Computed values

At the r2SCAN+rVV10 level, Fd-3m La2Zr2O7(110) on Pm-3m KTaO3(110) shows a work of separation W_sep of 1.27 J m⁻², a minimum atom–atom distance between film and substrate of 2.00 angstrom and an interface dipole potential of 0.198 eV.
At the DFT (r2SCAN) level, PtSc2Sb in #38 shows a volume of 21 Å³ per atom.
At the DFT (r2SCAN) level, NASICON-type CsHf2P3O12 (at 600 K) shows a cubic anharmonicity of the forces at classical thermal amplitudes as a percentage of the harmonic term of 18, a % of heat-carrying phonon scattering from 4ph processes of 30 and a coherence contribution to lattice thermal conductivity in percent of 42.
At the DFT (r2SCAN) level, body-centered orthorhombic beryllium hydride (at 300 K) shows a κL along a in a single 100 nm grain of 7.9 W m⁻¹ K⁻¹, a b-axis κph within one 100 nm crystallite of 10 W m⁻¹ K⁻¹ and a grain-interior phonon thermal conductivity parallel to c at 100 nm grain size of 14 W m⁻¹ K⁻¹.
According to DFT (r2SCAN), Ca2SiS8O28 in #14 has a calculated minimum direct band gap of 6.03 eV.
According to DFT (r2SCAN), MnCrN2 in P63/mmc has an interband ε2 at 0.5 eV of 27, an interband ε2 at 0.75 eV of 31, an interband ε2 at 1 eV of 25, an interband ε2 at 1.25 eV of 27, an interband ε2 at 1.5 eV of 19 and an interband ε2 at 2 eV of 15.
At the HSE06 + SOC level, electrons in In2Se3 (indium(III) selenide) in #164 shows a peak τ-scaled power factor σS²/τ at 300 K of 7.2 ×10¹⁰ W/(m K² s), a peak τ-scaled power factor σS²/τ at 600 K of 20 ×10¹⁰ W/(m K² s) and a peak τ-scaled power factor σS²/τ at 900 K of 35 ×10¹⁰ W/(m K² s).
At the G₀W₀@HSE06 level, Li4PbO4 (lithium orthoplumbate) in #63 shows a minimum direct energy gap Eg from HSE06-based G₀W₀ of 4.28 eV and an Eg^dir − Eg (HSE06+G0W0) of 0.00 eV.
According to DFT (r2SCAN), RuCoMn2 in #44 has an elastic modulus c11 of 199 GPa, an elastic modulus c12 of 133 GPa, an elastic modulus c13 of 136 GPa, an elastic modulus c22 of 294 GPa, an elastic modulus c23 of 50.3 GPa and an elastic modulus c33 of 274 GPa.
According to r2SCAN+rVV10, the (20-1) facet of NOF3 (trifluoramine oxide) in #14 has a γ_surf of 0.1 J m⁻².
According to r2SCAN + SOC, holes in SiSe2 (silicon diselenide) in #140 has a peak τ-scaled power factor σS²/τ at 300 K of 5.2 ×10¹⁰ W/(m K² s), a peak τ-scaled power factor σS²/τ at 600 K of 16 ×10¹⁰ W/(m K² s) and a peak τ-scaled power factor σS²/τ at 900 K of 27 ×10¹⁰ W/(m K² s).
At the hybrid DFT (HSE06) level, Ba3Ti2O7 in Imm2 shows a calculated band gap of 3.6 eV.
At the DFT (r2SCAN) level, Hg5Cd2Te7 in R-3m (on the lattice of Hg5Zn2Te7) shows a nearest-neighbor distance averaged over all atoms of 2.991 angstrom and a mean bond length between the Cd site and its 6 nearest neighbours of 2.989 angstrom.
According to r2SCAN + SOC, electrons in NbTaSnO6 in #8 has a Seebeck coefficient at 600 K and a carrier concentration of 1e+18 cm⁻³ of -657 μV K⁻¹, a Seebeck coefficient at 600 K and a carrier concentration of 1e+19 cm⁻³ of -460 μV K⁻¹, a Seebeck coefficient at 600 K and a carrier concentration of 1e+20 cm⁻³ of -266 μV K⁻¹ and a Seebeck coefficient at 600 K and a carrier concentration of 1e+21 cm⁻³ of -105 μV K⁻¹.
At the DFT (r2SCAN) level, MnAu6Zn8 in R-3 shows an elastic modulus c15 of 6.1 GPa.
According to r2SCAN with HSE06 band edges, the Br vacancy (V_Br) in K2OHBr in #11 has a number of singly occupied orbitals in the +1 charge state of 0.00 and a number of singly occupied orbitals in the 0 charge state of 1.
According to DFT (r2SCAN), MgGe2O5 in P-1 has a heat capacity per unit mass at 300 K of 0.570 J/g·K.
According to r2SCAN+rVV10 shifted to the HSE06 gap, SnCaS2 in #11 has a calculated blueshift of the absorption onset from the bandgap of 0.08 eV, a photon energy at which the direct absorption coefficient reaches 10 μm⁻¹ of 1.99 eV, an α_dir(589 nm) of 12 per μm and a theoretical maximum power conversion efficiency of a 0.5 μm thick solar cell from direct absorption of 24.3 %.
At the DFT (r2SCAN) level, Y6MoSb2 in P-62m shows a magnon energy bandwidth of 129 meV.
According to r2SCAN+rVV10, CuSe2Br in #14 (at 300 K) has a wavenumber below which modes carry 50% of the heat in a polycrystal with 100 nm grains of 31 cm⁻¹ and a wavenumber below which modes carry 90% of the heat in a polycrystal with 100 nm grains of 71 cm⁻¹.
According to r2SCAN shifted to the HSE06 gap, Y2WO6 (yttrium oxytungstate) in #19 has a refractive index extrapolated to infinite wavelength of 2.07, a high-frequency dielectric constant of 4.27, a RI at 589 nm of 2.11, an optical birefringence (λ → ∞) of 0.034, a birefringence Δn at 589 nm of 0.038 and an Abbe no. of 31.
According to DFT (r2SCAN), Au4PtBa in #65 (at 1 GPa) (remark: without LO-TO splitting) has a highest optical phonon frequency at Γ of 177 cm⁻¹.
According to DFT (r2SCAN), the (101) facet of AlInZn2La in #119 (top layer Zn, then Al) has a work function of 4.3 eV.
At the DFT (r2SCAN) level, Sn2Zr in #70 shows a volume of 23 Å³ per atom.
According to hybrid DFT (HSE06), Pb3HfO8 in C2/m has a formation energy of -1.4 eV/atom.
At the DFT (LDA) level, Rh2BaO6 in #162 (remark: doubtful: the result may owe much to the strain of another method's geometry) shows an electronic DOS in a window of about ±0.2 eV centered on the Fermi energy of 0.649 states/eV per atom.
According to r2SCAN+U+rVV10, VBiCsI6 in #149 has a mean Cs Bader volume of 40.7 Å^3, a mean Bi Bader volume of 24.4 Å^3, a mean V Bader volume of 13.6 Å^3 and a mean I Bader volume of 50.9 Å^3.
At the DFT (r2SCAN) level, Rh3Ni2W in #65 shows a main component Vzz of the EFG tensor at W of 3.53 ×10²¹ V/m², a quadrupole asymmetry parameter for tungsten of 0.84, a main component Vzz of the EFG tensor at Ni of -0.18 ×10²¹ V/m², a quadrupole asymmetry parameter for nickel of 0.66, a magnitude of the Ni quadrupole coupling constant of 0.704 MHz and a highest Ni NQR frequency of 0.377 MHz.
At the DFT-PBEsol level, Al3Li12Si4 in #220 shows a crystal density of 1.62 g/cm3, an energy above the lowest-energy combination of other phases of 104 meV per atom and a DOS at EF of 0.32 per eV per atom.
According to DFT (r2SCAN), ZnZr4C2Sb in #187 has a main component Vzz of the EFG tensor at Sb of -26.5 ×10²¹ V/m², a quadrupole asymmetry parameter for antimony of 0.00, a magnitude of the Sb quadrupole coupling constant of 348 MHz and a highest Sb NQR frequency of 104 MHz.
According to r2SCAN+U+rVV10, CoK3Br6 in #14 has a net magnetization of 0.0 Bohr magnetons per atom.
According to DFT (r2SCAN), Bi3Mg2Nb3O14 in R-3m has a K0 of 159 GPa.